Computed values

titanium niobium sulfide (TiNb4S8) (P63/mmc, #194); DFT-r2SCAN; unit-cell volume 476.1 Å³; number of atoms in the cell 26
AgAu2Bi2 intermetallic (P4/mbm, #127); DFT-r2SCAN; cell volume 233.1 Å³; number of formula units Z 2
Sc2HfZr3Al6 intermetallic (Imm2, #44); DFT-r2SCAN; conventional cell volume 459.0 Å³; number of formula units Z 2
Ga2AlBSb4 (P-42m, #111); DFT (LDA); volume of the unit cell 199.8 Å³; number of formula units Z 1; volume per atom 24.97 Å³
EuPd2PAs (P4mm, #99); DFT-PBE; volume of the unit cell (Z = 1) 93.72 Å³
SrMg2In3 (P63/mmc); DFT-r2SCAN; conventional cell volume 321.5 Å³; number of atoms in the cell 12
K2Mg2AsP (P4mm, #99); DFT-HSE06; volume of the conventional unit cell (6 atoms) 155.6 Å³; volume per atom 25.93 Å³
nickel cobalt gold selenide (Ni2CoAuSe8) (C2/m, #12); DFT-PBEsol (remark: doubtful: it relaxed to a cell whose proportions differ from the given one's by over 8%); volume of the conventional unit cell (24 atoms) 433.0 Å³
gallium aluminum indium phosphide (Ga4Al3InP8) (Pm, #6); DFT-PBEsol; unit cell volume 333.5 Å³; number of formula units Z 1
AuAgI2 (R3m); PET-MAD-S 1.6 (machine-learned potential); unit cell volume (hexagonal axes) 417.0 Å³; number of atoms in the cell 12; volume per atom 34.75 Å³
tin germanide (SnGe7) (Pmm2, #25); DFT-PBE; unit cell volume 202.8 Å³; number of formula units Z 1
Nb8Ir intermetallic (Fmmm, #69); DFT-r2SCAN; unit cell volume (36 atoms) 627.1 Å³
Sn2STe (P4/mmm, #123); SCAN+rVV10; unit-cell volume 112.4 Å³; number of formula units Z 1; volume per atom 28.10 Å³
vanadium gold nitride (V3AuN) (Pm-3m, #221); SevenNet-0 (machine-learned potential); unit-cell volume (Z = 1) 62.59 Å³
Li4AgCu intermetallic (Amm2, #38); DFT-r2SCAN; unit cell volume (Z = 2) 182.0 Å³
Ba3ZnP2O (P4/mmm, #123); DFT-PBEsol; unit cell volume 210.9 Å³; number of atoms in the cell 7
Ag8Hg3Ge4MoTe8S8 (P1, #1); r2SCAN+rVV10; unit cell volume (32 atoms) 852.2 Å³
In2GeTe (I-42d, #122); r2SCAN+rVV10; unit cell volume 515.4 Å³; number of formula units Z 4
Hf3Zr3N4O6 (Cm, #8); DFT-r2SCAN; unit cell volume 449.1 Å³; number of formula units Z 2
Y4SeS4 (C2/m); DFT-PBEsol; cell volume 421.6 Å³; number of atoms in the cell 18
Y2O2Se (P-3m1); r2SCAN+rVV10; conventional cell volume 85.75 Å³; number of atoms in the cell 5
Mo2CrTaN4 (P-3m1); HSE12s; unit cell volume (Z = 1) 77.12 Å³
Ba3Au2 intermetallic (R-3, #148); DFT-PBEsol; unit cell volume (hexagonal axes, 45 atoms) 1616 Å³; volume per atom 35.90 Å³
Sc3BTl (Pm-3m, #221); DFT (LDA); unit cell volume (5 atoms) 96.04 Å³; volume per atom 19.21 Å³
Mg2SnGeP4 (I-4, #82); r2SCANh; cell volume V 374.1 Å³; number of atoms in the cell 16
vanadium nickel germanide (VNiGe) (P4/nmm, #129); DFT-PBEsol; volume of the conventional unit cell 76.85 Å³; number of formula units Z 2
Ca8Zn6CdGa intermetallic (Cmmm, #65); PET-OMat-S (machine-learned potential); conventional cell volume (32 atoms) 813.1 Å³; volume per atom 25.41 Å³
MgZn4S4Se (Imm2, #44); DFT-PBEsol; unit-cell volume 409.2 Å³; number of formula units Z 2; volume per atom 20.46 Å³
wurtzite InAs (P63mc); GFN1-xTB (tight binding); conventional cell volume (4 atoms) 112.4 Å³
CrFe2Pd9 intermetallic (P4/mmm, #123); DFT-r2SCAN; unit-cell volume (12 atoms) 174.5 Å³; volume per atom 14.54 Å³
Hf4PbGe (I422); DFT-HSE06; cell volume 254.5 Å³; number of formula units Z 2; volume per atom 21.21 Å³
ScHfAsP (R3m, #160); r2SCAN+rVV10; cell volume (hexagonal axes) 227.2 Å³; number of atoms in the cell 12